Simulation summary

r2SCAN meta-GGA predicts that CoFe3 (space group Imma) has a 450 nm reflectance of 51 %, a 550 nm reflectance of 53 %, a 633 nm reflectance of 55 % and a 650 nm reflectance of 56 %. DFT-LDA gives Al4NbTi (space group Amm2) an average DOS within approximately ±0.2 eV of the Fermi level of 0.412 states/eV per atom. HSE06 hybrid DFT gives ordered Zn0.875Hg0.125Se0.875Te0.125 (space group P3m1) a calculated lowest direct band-gap energy E_dir of 1.141 eV. HSE06 hybrid DFT gives L12 Pd3V (under uniaxial strain of +0.75% in the [111] direction) (remark: not the ground state; doubtful) a lowest zone-center optical phonon frequency (negative if imaginary) of 105.9 cm^-1.